Calculated properties

| Compound | Space group | Case | Method | Isomer shift against α-iron (Fe) [mm/s] | Quadrupole splitting (Fe) [mm/s] |
|---|---|---|---|---|---|
| La6FeSn2 | Fm-3m | 57Fe Mössbauer spectrum | r2SCAN meta-GGA | -0.66 | 0.00 |